Calculated properties

According to r2SCAN, a neutral vacant silver site in YAgTe2 (space group P-421m) has a vacancy-induced change in total magnetic moment of 0.00 Bohr magnetons. According to HSE06, a neutral vacant oxygen site in Zn3BeO4 (space group I-42m) has a vacancy-induced change in total magnetic moment of 0.00 Bohr magnetons. According to r2SCAN, a neutral vacant silicon site in zinc silicate-III has a vacancy-induced change in total magnetic moment of 0.00 Bohr magnetons.